Calculated properties

Crystal, Symmetry, Functional, Lowest Γ-point phonon frequency excluding acoustic modes (imaginary reported as negative) [cm-1], Isotropic average of the lattice thermal conductivity tensor at room temperature [W/m·K], in-plane (⊥ c) lattice thermal conductivity at room temperature [W/m·K], κ_ph ∥ c at room temperature [W/m·K], Mean κ_lat of the monoisotopic crystal at room temperature [W/m·K]
Pt₂HfO₆, "P-31m, trigonal", PET-OMat-S (machine-learned potential), 148.2, 25.23, 28.62, 18.46, 25.47